Formula	Symmetry	System	Method	Remark	Result
rhombohedral ZrAl8C7	R-3m	-	r2SCAN meta-GGA	-	mean linear CTE at 300 K 5.9 10⁻⁶/K; mean coefficient of linear thermal expansion from 300 to 1000 K 7.7 10⁻⁶/K; coefficient of thermal expansion at 300 K in the full quasiharmonic approximation 6.0 10⁻⁶/K; mean Gruneisen coefficient γ(300 K) 1.28; (∂P/∂T)_V at 300 K 3.1 MPa/K; volumetric expansion from zero-point vibrations relative to the static lattice 0.85 % of volume
triclinic C13H15ClO7	P1	-	r2SCAN+rVV10	-	electric field gradient V_zz at Cl 33.3 ×10²¹ V/m²; EFG asymmetry parameter η at the Cl site 0.05; magnitude of C_Q(Cl) 65.8 MHz; maximum chlorine nuclear quadrupole resonance (NQR) frequency 32.9 MHz
orthorhombic MgZn2Al3	Immm	-	r2SCAN meta-GGA	-	product of resistivity and electron mean free path along the least favourable axis 13.9 ×10⁻¹⁶ Ω m²
monoclinic Rb2TiMo3O12	C2	-	DD-r2SCANH with spin-orbit coupling	-	E_g^dir − E_g (DD-r2SCANH) 0.02 eV
trigonal NaAgHfCl6	P-31c	-	HSE06 hybrid DFT	-	calculated E_g (direct) 4.51 eV; calculated energy gap including spin-orbit interaction 4.39 eV; calculated direct band gap with SOC 4.45 eV
Rb2Hg2Te2S	C2/m	-	r2SCAN+rVV10	-	mean Bader charge on rubidium atoms 0.81 e; mean Bader charge on mercury atoms 0.25 e; mean Bader charge on tellurium atoms -0.56 e; mean Bader charge on sulfur atoms -1.00 e
tetragonal MnSnGeO6	P4_2nm	-	r2SCAN+U	-	magnetization 0.38 T
hexagonal ordered GaSe0.5S0.5	P6_3mc	-	r2SCAN+rVV10	-	compression modulus 34 GPa
monoclinic AuAgSn2(0 0 1) surface	P2_1/m	14.1 Å film	vdW-DF	doubtful	DOS within ~0.2 eV of E_F 0.370 states/eV per atom
monoclinic Ga(NH3)2F3	C2/m	-	the Bethe-Salpeter equation for an X-ray absorption spectrum (on r2SCAN's bands)	-	BSE absorption cross-section at the first N K-edge peak 4.43 Mb
tetragonal ScZrMoO6	P4_2nm	-	r2SCAN+U shifted to the HSE06 gap	-	refractive index at 589 nm (E ⊥ c) 2.52; c-axis refractive index at 589 nm 2.48
tetragonal KNaLaTaO5	P4/nmm	-	r2SCAN meta-GGA	-	magnetization M 0.00 Bohr magnetons per atom
LaAuSO2	P21	-	MACE-MPA-0 (machine-learned potential)	-	volume 20.1 Å3/atom
tetragonal CoPtCu2(1 0 0) surface	I4/mmm	7.3 Å film	AM05	-	DOS within ~0.2 eV of E_F 1.522 states/eV per atom; spin polarisation of the electronic states near the Fermi level -76.58 %; maximum local spin moment 1.931 μ_B
trigonal Ca2PoI2	P-3m1	-	r2SCAN+rVV10	-	energy above the ground-state hull 5 meV per atom; E_coh 3.71 eV per atom; D_calc 4.73 g/cm3; heat of formation with spin-orbit effects included -1.700 eV per atom
Zr3PtNiAgAl3	P-6	-	r2SCAN-L	-	calculated energy gap 0.00 eV
cubic Mo6GaGe	Pm-3	-	r2SCAN meta-GGA	-	interband part of Im ε(ω) at a photon energy of 0.5 eV 74; interband part of Im ε(ω) at a photon energy of 0.75 eV 52; interband part of Im ε(ω) at a photon energy of 1 eV 40; interband part of Im ε(ω) at a photon energy of 1.25 eV 30; interband part of Im ε(ω) at a photon energy of 1.5 eV 36; interband part of Im ε(ω) at a photon energy of 2 eV 33
orthorhombic SiTe	Cmc2_1	-	r2SCAN and r2SCAN+rVV10	signs depend on the cell's orientation	clamped-ion electro-optic coefficient r33 18.0 pm/V; clamped-ion electro-optic coefficient r23 4.65 pm/V; clamped-ion electro-optic coefficient r42 3.76 pm/V; clamped-ion electro-optic coefficient r51 1.53 pm/V; clamped-ion electro-optic coefficient r13 1.42 pm/V
rhombohedral Y2MnAl3	R-3m	-	r2SCAN meta-GGA	-	reflectance at 450 nm 48 %; reflectance at 550 nm 55 %; reflectance at 633 nm 58 %; reflectance at 650 nm 58 %
cubic CsPaO3	Pm-3m	-	r2SCAN+rVV10	-	volume 17.2 Å3/atom
tetragonal ordered Mg0.5Hg0.5SiP2	I-4	Co_Mg, in the growth that favours it most	r2SCAN with HSE06 band edges	-	formation energy (charge -3, Fermi level at VBM) 8.31 eV
Ba2NaIn	Fm-3m	-	HSE06 hybrid DFT	-	calculated energy gap 0.00 eV
tetragonal BaNiGa6	P4/mmm	-	r2SCAN meta-GGA	-	volume-normalised absorption cross-section of a small spherical particle in water over 400–700 nm 12 μm²/μm³; volume-normalised absorption cross-section of a small spherical particle in water over 700–1350 nm 5.8 μm²/μm³
monoclinic Rb3Au3Cl8	C2/c	-	r2SCAN+rVV10	-	compression modulus 20 GPa
Ruddlesden–Popper Ba3Sn2O7	-	-	r2SCAN meta-GGA	-	D_calc 6.81 g/cm3; energy above the convex hull of competing phases -1 meV per atom; E_coh 5.26 eV per atom
Sr2InRh3O8	R3m	-	r2SCAN meta-GGA	-	energy above the ground-state hull 92 meV per atom; E_coh 4.89 eV per atom; D_calc 6.07 g/cm3
hexagonal HfOsP	P-62m	-	r2SCAN meta-GGA	-	volume 15.0 Å3/atom
hexagonal HoMn6Ge6	P6/mmm	-	r2SCAN meta-GGA	-	maximum atomic-sphere spin moment excluding 4f moments 2.45 μ_B; energy of the most stable non-altermagnetic spin configuration with respect to the most stable altermagnetic one -177 meV per magnetic atom
LiCr(PO4)F	P-1	-	r2SCAN+U	-	calculated E_g (direct) 2.67 eV
stannite-type Ag2ZnSnS4	-	-	AFQMC on cohesion (with the RPA's size correction)	-	cohesive energy from auxiliary-field quantum Monte Carlo 3.32 eV per atom; correlation share of E_coh 46 %
tetragonal Y2MgPt4Si3	P-4m2	-	r2SCAN meta-GGA	-	product of resistivity and electron mean free path along the least favourable axis 29.4 ×10⁻¹⁶ Ω m²
tetragonal Lu2Au2Sn(1 0 1) surface	P4_2/mnm	10.5 Å film	r2SCAN meta-GGA	-	DOS within ~0.2 eV of E_F 0.472 states/eV per atom